UCo2Ge2 (I4/mmm) by r2SCAN => computed band gap with SOC 0.00 eV; vs experimental value: band gap = 0 eV (LT, ThCr2Si2 type, a metal, no gap)
C15H17N5O2 (P-1) by r²SCAN+rVV10 => N 2p orbital occupancy per atom 3.3, barycentre of the filled part of the N 2p band referenced to the valence band edge Ev -4.43 eV
Mg-Hf-In compound Mg2HfIn4 (Cmmm) by r2SCAN => stiffness matrix element C11 87.0 GPa, stiffness matrix element C12 53.3 GPa, stiffness matrix element C13 41.0 GPa, stiffness matrix element C22 109 GPa, stiffness matrix element C23 34.0 GPa, stiffness matrix element C33 94.4 GPa
perovskite strontium cerate by HSE06 (on a learned potential's structures, which DFT didn't relax again where its forces were small, with any size correction from that potential's own relaxations, and in HSE06's lattice) => HSE06 migration barrier of interstitial H along the lowest-energy path 0.533 eV
Al2BiSbO8 (Cmmm), (100) face, 9.6 Å film by r²SCAN+rVV10 => E_vac − EF 7.08 eV
Sc-Pd-Au-In compound Sc3PdAuIn3 (P-6) by r2SCAN => CIELAB lightness L* 78, CIE 1976 a* coordinate 1, CIELAB yellow-blue coordinate b* 6, C* 6
2-manganese tetraphosphide (P-1), substitutional germanium impurity at the phosphorus site (Ge_P), site 2i at 0.4 0.3 0.96 by r²SCAN with HSE06 band edges => E(0/−) - E_VBM 0.03 eV, E_CBM - E(0/−) 1.50 eV
Cd2ZnSeTe2 (I-4m2), +2.4% shear strain between [001] and [100] by PBEsol => minimum optical phonon frequency ω_min at the Γ point (imaginary modes negative) 37.54 cm-1